Calculated properties

formula	space group	method	remark	result
Al₂Ag₂Y	I4/mmm, tetragonal	GAM	doubtful: it relaxed to a cell whose proportions differ from the given one's by over 8%	unit-cell volume (10 atoms) 202.6 Å³
Pt₆La₂Ge	C2/m, monoclinic	r²SCAN	-	cell volume 344.5 Å³; number of formula units Z 2
Bi₂Ru	Pnnm, orthorhombic	WC	-	conventional cell volume (6 atoms) 145.2 Å³
GaAlNSb	P3m1	SevenNet-0 (machine-learned potential)	doubtful: it relaxed to a cell whose proportions differ from the given one's by over 8%	cell volume (Z = 1) 71.69 Å³; volume per atom 17.92 Å³
IrAlO₃	R3c, rhombohedral	r²SCAN	-	cell volume V (hexagonal axes, Z = 6) 293.4 Å³
TiAl	P2/m	r²SCAN	-	unit-cell volume (Z = 3) 96.87 Å³
CuTe₂Br	P2₁/c, monoclinic	r2SCAN+rVV10	-	cell volume V 461.3 Å³; number of formula units Z 4; volume per atom 28.83 Å³
Bi₂Sn₂KRb	P3m1, trigonal	r2SCAN+rVV10	-	unit-cell volume 233.4 Å³; number of formula units Z 1; volume per atom 38.90 Å³